| crystal | space group | functional | Re(ε) at 633 nm | imaginary part of the dielectric function at 633 nm |
|---|---|---|---|---|
| V-Co compound VCo | Pm-3m | r²SCAN | 20 | 31 |